DFT results

r2SCAN with spin–orbit coupling gives holes in PtGa (space group P213) (remark: The undoped crystal's own electrons and holes change the coefficient by 10 μV/K or more up to 10²¹ per cm³ at 300 K, up to 10²¹ at 600 K and up to 10²¹ at 900 K, and the second set's often at heavier doping and lower temperature too. Those values hang on the overlap, and on giving electrons and holes the same relaxation time. HSE06 gives these bands no gap) a S at carrier concentration 1e+18 cm⁻³ and T = 300 K of 17 uV/K, a S at carrier concentration 1e+19 cm⁻³ and T = 300 K of 17 uV/K, a S at carrier concentration 1e+20 cm⁻³ and T = 300 K of 17 uV/K and a S at carrier concentration 1e+21 cm⁻³ and T = 300 K of 16 uV/K.

r²SCAN gives a (11-20)-oriented surface of Ir-Co compound IrCo (space group P-6m2) (5.3 Å film) a mean nearest-neighbour (NN) spacing of 2.490 angstrom, a vertical distance between the film's topmost and bottommost nuclei of 3.681 angstrom and a shortest interatomic distance d_min of 2.477 angstrom.

r2SCAN with spin–orbit coupling gives grandidierite MgAl3SiO9B a SOC-induced valence-band spin splitting of 0.00 meV, a VB spin-splitting coefficient α of 0.00 eV Å, a spin splitting ΔCB of 0.00 meV and a conduction-band spin-splitting coefficient α of 0.00 eV Å.

r2SCANh predicts that Ti15TeO32 (space group Cm) has a density of 4.47 g/cm^3 and a decomposition energy (negative if stable) of 42 meV/atom.

r²SCAN gives the Ta-Al compound TaAl2 (space group Pnma) a bulk elastic modulus of 150 GPa.

mBEEF gives the Nb-V compound NbV2 (space group Fd-3m) a volume of 14.9 Å3/atom.

r²SCAN gives the W-Mo-Cr compound W4MoCr (space group P4/mmm) an average interband ε₂ between 800 and 2500 nm of 31.

r2SCAN+rVV10 predicts that silver bismuth tin selenide (AgBiSnSe3) (space group P2_1/m) has a convex hull distance ΔE_hull of 74 meV/atom, a cohesive energy per atom of 3.19 eV/atom, a density of 7.11 g/cm^3 and a formation energy with SOC of -0.261 eV/atom.

r²SCAN gives Fe3CoPd4Mn4Ni4 (space group P2/m) a net magnetic moment μ of 1.79 μ_B/atom.

r2SCAN+rVV10 with HSE06 band edges predicts that an oxygen-for-phosphorus substitution (O_{P}) in ordered In0.875Al0.125P (space group F-43m) (site 16e at 0.88 0.88 0.88) has a free-to-bound emission linewidth at 300 K (hole capture in charge state 0) of 0.19 eV.

r²SCAN predicts that hafnium iron phosphide (HfFeP) (space group Pnma) has a C44 of 124 GPa, a C55 of 105 GPa and a C66 of 154 GPa.

r²SCAN predicts that zinc phosphide (Zn7P10) (space group Fdd2) has a convex hull distance ΔE_hull of 71 meV/atom, a cohesive energy per atom of 2.84 eV/atom and a density of 4.17 g/cm^3.

r2SCAN+rVV10 gives the Sr-Ca-Pd-Bi compound Sr2CaPd3Bi4 (space group P-4m2) a Vzz at the Sr nucleus of 2.91 ×10²¹ V/m², a Sr quadrupolar asymmetry parameter ηQ of 0.22, an unsigned quadrupole coupling constant (QCC) of Sr of 21.4 MHz, a highest zero-field quadrupole resonance frequency of the Sr nuclei of 3.56 MHz, a Vzz at the Ca nucleus of -0.22 ×10²¹ V/m² and a Ca quadrupolar asymmetry parameter ηQ of 0.00.

r²SCAN predicts that Ag2Zn2Sn (space group P4/mbm) has a C11 of 87.1 GPa, a C12 of 78.3 GPa, a C13 of 65.7 GPa, a C33 of 143 GPa, a C44 of 23.5 GPa and a C66 of 19.4 GPa.

r²SCAN predicts that the La-Au-Sn compound La2AuSn3 (space group Fmmm) has a ρλ along the worst axis of 37.8 ×10⁻¹⁶ Ω m².

r2SCAN+U predicts that CaMgMnO4F (space group C2/c) has a Vzz at the Ca nucleus of 4.89 ×10²¹ V/m², a Ca quadrupolar asymmetry parameter ηQ of 0.19, an unsigned quadrupole coupling constant (QCC) of Ca of 4.82 MHz, a highest zero-field quadrupole resonance frequency of the Ca nuclei of 1.03 MHz, a Vzz at the Mg nucleus of -1.61 ×10²¹ V/m² and a Mg quadrupolar asymmetry parameter ηQ of 0.28.

r2SCAN+rVV10 predicts that MnRb2GeTe4 (space group I-42m) has a formation energy from the elements of -0.74 eV/atom.

r2SCAN with HSE06 band edges predicts that a silicon-for-gallium substitution (Si_{Ga}) in GaZn2O2N (space group Cmc2_1) (in equilibrium with the phases into which the crystal would decompose) has a defect formation energy ΔHD,q (q = +1, EF = EV) of -2.11 eV and a defect formation energy ΔHD,q (q = 0, EF = EV) of 0.50 eV.

SevenNet-0 (machine-learned potential) predicts that barium copper tin germanide (BaCuSn2Ge) (space group I4mm) has a Debye temperature ΘD from the average sound velocity of 154.8 K.

r2SCAN+rVV10 predicts that Na5TaS4Cl2 (space group Amm2) has a formation energy from the elements of -1.57 eV/atom.

r²SCAN gives the Sr-Mg-Ag-Al compound SrMgAg2Al (space group I-4m2) a ħω_p of 5.60 eV, a √⟨v_F²⟩ of 7.15 ×10⁵ m/s, a ρ0λ product of 12.5 ×10⁻¹⁶ Ω m², a lowest plasma frequency ωp of 4.42 eV, a maximum Drude plasma frequency of 6.11 eV and a figure of merit ρλ along the optimal transport axis of 10.4 ×10⁻¹⁶ Ω m².

HSE06 gives a (001)-oriented surface of tin telluride (Sn2Te5) (space group C2/m) (outermost layer a half layer of Te, subsurface Te and Sn, from the bulk band edges) a surface IP of 4.80 eV.

HSE06 gives the Zr-Pd-Hg compound ZrPdHg2 (space group P4/mmm) (remark: doubtful) an avg. Fermi velocity vF of 6.098 10⁵ m/s.

r²SCAN gives SrTeO4 (space group Pbcn) (at 300 K) an ω at 50% κph accumulation (100 nm grains) of 62 cm-1 and an ω at 90% κph accumulation (100 nm grains) of 273 cm-1.

r2SCAN+U predicts that farringtonite-type MgCo2P2O8 has a first-neighbor distance r(P–O) of 1.53 angstrom, a first-neighbor distance r(Co–O) of 1.98 angstrom and a first-neighbor distance r(Mg–O) of 2.02 angstrom.

HSE06 with spin–orbit coupling predicts that Ca5As4 (space group Cmce) has an a-axis electrical conductivity per relaxation time σ/τ of the undoped material at 600 K of 0.00094 ×10¹⁸ per Ω m s, an a-axis electrical conductivity per relaxation time σ/τ of the undoped material at 900 K of 0.016 ×10¹⁸ per Ω m s, a b-axis electrical conductivity per relaxation time σ/τ of the undoped material at 600 K of 0.0074 ×10¹⁸ per Ω m s, a b-axis electrical conductivity per relaxation time σ/τ of the undoped material at 900 K of 0.16 ×10¹⁸ per Ω m s, an undoped electrical conductivity over relaxation time along the c axis at 600 K of 0.0096 ×10¹⁸ per Ω m s and an undoped electrical conductivity over relaxation time along the c axis at 900 K of 0.21 ×10¹⁸ per Ω m s.

HSE06 predicts that Nb on Zr's site next to interstitial O in monoclinic ZrO2 (space group P21/c) (remark: Nb_Zr–O_i(-3) is lower with its parts further apart; the host may rearrange around Nb_Zr–O_i(-3); shallow levels aren't counted) has a most negative stable charge state of -3 e.

PBEsol gives the Mo-Cr-Mn compound Mo4CrMn3 (space group P4/mmm) a near-Fermi-level density of states (DOS, window half-width ≈ 0.2 eV) of 1.284 states/eV per atom and a largest on-site spin moment of 0.000 μB.

r²SCAN predicts that HfPt4Zn2Ga (space group P4/mmm) has a Hf quadrupolar asymmetry parameter ηQ of 0.00, a Vzz at the Ga nucleus of 1.67 ×10²¹ V/m² and a Ga quadrupolar asymmetry parameter ηQ of 0.00.

r²SCAN predicts that the V-W-Sn compound V12WSn3 (space group Pmmm) (remark: With all its spins parallel, the crystal lies 9.0 meV per spin above this order in r2SCAN, which is far less than in the model. So its spins don't follow the model, and none of these values can be relied on) has a Curie–Weiss temperature of -306 K.

r²SCAN gives barium magnesium silicide (BaMgSi) (space group Pnma) (at 300 K) a phonon thermal conductivity along the a axis of 2.5 W/m-K, a lattice thermal conductivity along [010] of 3.0 W/m-K and a c-axis lattice thermal conductivity of 1.6 W/m-K.

r²SCAN predicts that BaPtSi3 (space group I4mm) has a ρλ along the worst axis of 22.8 ×10⁻¹⁶ Ω m².